Computed values

With optB88-vdW, we obtain for ZrNb2VN4 in P2/m (spins ferromagnetic) a net magnetic moment of 0.15 μB per atom. With DFT-r2SCAN, we obtain for Cs₂NaTaSe₄ in I-42m a mean electron effective mass of 0.79 electron masses. With r²SCAN+SOC, we obtain for Sr₂AgN in R-3m a valence spin splitting of 0.00 meV, a valence spin splitting coefficient α of 0.00 eV Å, a conduction spin splitting of 0.00 meV and a conduction spin splitting coefficient α of 0.00 eV Å. Calculations on RbAg2IrCl6 in R-3 with r²SCAN+SOC yield a valence spin splitting of 0.00 meV, a valence spin splitting coefficient α of 0.00 eV Å, a conduction spin splitting of 0.00 meV and a conduction spin splitting coefficient α of 0.00 eV Å. Calculations on ScTaC in P-3m1 with r²SCAN+rVV10 yield a bulk modulus of 150 GPa. With DFT-r2SCAN, we obtain for WO2 in Pbcn a density of states within about 0.4 eV of the Fermi level of 0.248 states/eV per atom. With DFT-HSE06, we obtain for yttrium zirconate pyrochlore a calculated band gap of 4.41 eV. Calculations on NiPt₅ in P4/mmm with DFT-r2SCAN yield a unscreened plasma energy of free electrons of 7.19 eV, a least unscreened plasma energy over polarisations of 6.45 eV, a plasmonic quality −ε1/ε2 at 633 nm of 0.87, a sunlight absorbed by an opaque piece of 23 %, a daylight through a 10 nm film of 18 % and a width of hyperbolic range of 0.00 eV. Calculations on fluorite CaF₂(110) on top of spinel Co₃O₄(110) with r²SCAN+rVV10 with HSE06 band edges yield a valence offset (film less substrate) of -3.59 eV and a conduction offset (film less substrate) of 2.70 eV. Calculations on MnCl4 in P2/c with r²SCAN+U+rVV10 yield an energy above hull of 67 meV/atom and a density of 2.86 g/cm³. Calculations on Mg2Sc in Fd-3m with DFT-r2SCAN yield a calculated band gap of 0.00 eV. Calculations on Hf₂CuGa₃ in Cm with DFT-r2SCAN yield a bulk modulus of 135 GPa.